Calculated properties

| formula | space group | method | remark | result |
|---|---|---|---|---|
| TiFeSi | P6̄2m | r²SCAN | - | net magnetization 0.14 T; magnitude of the spin polarization at the Fermi level 29 % |
| alpha-Sr2CrO4 | I4/mmm | r2SCAN+U | - | net magnetization 0.00 T; energy gain of the FM state over the most stable alternative spin configuration -58 meV per magnetic atom |
| Ba₂CoSbO₆ | I4/mmm | r2SCAN+U | - | net magnetization 0.00 T; energy gain of the FM state over the most stable alternative spin configuration -52.2 meV per magnetic atom |
| FeF₄ | P4̄2₁m | r2SCAN+U | - | net magnetization 0.00 T; energy gain of the FM state over the most stable alternative spin configuration -3.2 meV per magnetic atom |
| NiO | Fm-3m | r2SCAN+U | - | net magnetization 0.00 T; energy gain of the FM state over the most stable alternative spin configuration -110 meV per magnetic atom |
| CrAsO₄ | Cmmm | r2SCAN+U | - | net magnetization 0.00 T; energy gain of the FM state over the most stable alternative spin configuration -44.2 meV per magnetic atom |
| Zn4MnTe5 | I-4 | r2SCAN+rVV10 | - | net magnetization 0.00 T; energy gain of the FM state over the most stable alternative spin configuration -5 meV per magnetic atom |
| LiMn₂O₄ | P2/m | r2SCAN+U | - | net magnetization 0.00 T; energy gain of the FM state over the most stable alternative spin configuration -4 meV per magnetic atom |
| Ba₂ErRuO₆ | Fm3̄m | r²SCAN | 4f moments left out | net magnetization 0.00 T |